First-principles data

Bi3Sb2 in Cm by r2SCAN+rVV10 → number of electrons in occupied 6s states per Bi atom 1.9, occupied Bi 6s band center relative to the Fermi level -11.04 eV, number of electrons in occupied 6p states per Bi atom 3.0, occupied Bi 6p band center relative to the Fermi level -3.01 eV, number of electrons in occupied 5s states per Sb atom 1.8, occupied Sb 5s band center relative to the Fermi level -9.14 eV
Na2Co2(C2O4)3·2H2O in P2_1/c, No. 14 by r2SCAN+U+rVV10 → density of states effective mass for electrons 9.6 m_e, effective density of states for electrons at T = 300 K 7.4e+20 cm⁻³, separation between the lowest conduction band and the next one of the same spin 0.00 eV, valence-band hole effective mass 30 m_e, valence-band density-of-states effective mass 13 m_e, valence-band effective DOS at 300 K 1.2e+21 cm⁻³